Calculations on AuNi₃ (space group Pm3̄m, #221) with EAM (force field) yield a unit cell volume of 49.50 Å³ and a number of atoms in the cell of 4.
With SOGGA, we obtain for Ti₃Ru₂Cu (space group P4/mmm, #123) a unit cell volume of 83.92 Å³ and a number of atoms in the cell of 6.
Calculations on Zr4Ti3Mn5V4 (space group I4mm) with PET-OMat-S (machine-learned potential) yield a unit cell volume of 488.5 Å³, a number of atoms in the cell of 32 and a volume per atom of 15.27 Å³.
With DFT (PBE), we obtain for rocksalt HfN (space group Fm3̄m, #225) a unit cell volume (Z = 4) of 92.08 Å³ and a volume per atom of 11.51 Å³.
With r2SCAN+U+rVV10, we obtain for KCaCrCl₆ (space group P3̄1c, #163) a unit cell volume of 498.1 Å³, a number of atoms in the cell of 18 and a volume per atom of 27.67 Å³.
With r2SCAN meta-GGA, we obtain for Sn₇STe₆ (space group R3̄m, #166) a unit cell volume (hexagonal axes) of 1305 Å³, a number of formula units Z of 3 and a volume per atom of 31.06 Å³.
With rMS-RPBEl, we obtain for cubic SrVO3 (space group Pm-3m) a unit cell volume (Z = 1) of 58.60 Å³ and a volume per atom of 11.72 Å³.
With HSE06+D3, we obtain for C₁₁H₁₇NSe₃ (space group P1, #1) (remark: doubtful: the cell isn't fully relaxed) a unit cell volume (32 atoms) of 336.9 Å³ and a volume per atom of 10.53 Å³.
With DFT (PBE), we obtain for Mg₃Sn₂S₂ (space group R3̄m, #166) a unit cell volume (hexagonal axes, Z = 3) of 489.3 Å³.
Calculations on CaMg₄Pd (space group Pmma, #51) with r2SCAN meta-GGA yield a unit cell volume (12 atoms) of 281.6 Å³.
With r2SCAN meta-GGA, we obtain for AgPbSnSbTe₄ (space group Pmmm, #47) a unit cell volume (Z = 1) of 246.8 Å³.
With r2SCAN meta-GGA, we obtain for HfTaPt10 (space group C2/m) a unit cell volume of 377.1 Å³ and a number of formula units Z of 2.
With PET-MAD-S 1.6 (machine-learned potential), we obtain for Ti₂Au₂AlGa₃ (space group Fmmm, #69) a unit cell volume of 504.0 Å³ and a number of atoms in the cell of 32.
Calculations on MgWRu2 (space group P4/mmm) with MS-PBEl yield a unit cell volume of 59.77 Å³ and a number of atoms in the cell of 4.
With BEEF-vdW, we obtain for InB₄N₂As₃ (space group R3m, #160) a unit cell volume (hexagonal axes) of 388.4 Å³ and a number of atoms in the cell of 30.
With DFT (PBEsol), we obtain for Sc₄Pd₃PtZn₂ (space group Cm, #8) a unit cell volume of 352.0 Å³ and a number of atoms in the cell of 20.
With r2SCAN+rVV10, we obtain for BaMgBiSb (space group P4/nmm, #129) a unit cell volume (8 atoms) of 265.5 Å³.
Calculations on LiSrBe₃F₉ (space group R3, #146) with r2SCAN meta-GGA yield a unit cell volume (hexagonal axes) of 529.6 Å³ and a number of atoms in the cell of 42.
Calculations on MoPd₄ (space group I4/m, #87) with DFT (PBEsol) yield a unit cell volume (10 atoms) of 145.0 Å³.
Calculations on Pb₂CdSn₂S₅ (space group R3̄m, #166) with DFT-LDA yield a unit cell volume (hexagonal axes, Z = 3) of 688.7 Å³.
With DFT-LDA, we obtain for Mg₄PtAu₃Sb₄ (space group P4̄3m, #215) a unit cell volume of 254.7 Å³, a number of atoms in the cell of 12 and a volume per atom of 21.22 Å³.
Calculations on In₃AlGa₂Sb₆ (space group P31m, #157) with SCAN yield a unit cell volume of 381.7 Å³ and a number of atoms in the cell of 12.
Calculations on LaBiO4 (space group C2/c) with HSE06 hybrid DFT yield a unit cell volume of 353.1 Å³ and a number of formula units Z of 4.
With PET-OMAD-S (machine-learned potential), we obtain for Mg3HfZr5 (space group Cm) a unit cell volume (Z = 2) of 403.1 Å³ and a volume per atom of 22.40 Å³.
Calculations on TaSi₃C₄ (space group P3m1, #156) with DFT (PBE) yield a unit cell volume of 92.09 Å³, a number of atoms in the cell of 8 and a volume per atom of 11.51 Å³.
With r2SCAN meta-GGA, we obtain for 10H-ZnS a unit cell volume (Z = 10) of 391.4 Å³.
Calculations on Ba₂Mg₅Si₃ (space group P4mm, #99) with DFT (PBEsol) yield a unit cell volume of 248.8 Å³ and a number of atoms in the cell of 10.
Calculations on Be₃Zn₃SSe₅ (space group P3m1, #156) with PET-OMAD-S (machine-learned potential) yield a unit cell volume of 229.4 Å³ and a number of formula units Z of 1.
Calculations on ScAl₃N₄ (space group Cm, #8) with r2SCAN meta-GGA yield a unit cell volume of 181.7 Å³, a number of formula units Z of 2 and a volume per atom of 11.35 Å³.
Calculations on HfGe (space group Pnma, #62) with r2SCAN meta-GGA yield a unit cell volume (8 atoms) of 145.2 Å³ and a volume per atom of 18.15 Å³.
With DFT-LDA, we obtain for WSi₂C₃ (space group P3m1, #156) a unit cell volume (Z = 1) of 65.55 Å³.
With vdW-DF3-opt1, we obtain for In₃AlSb₂As₂ (space group C2, #5) a unit cell volume (16 atoms) of 476.2 Å³.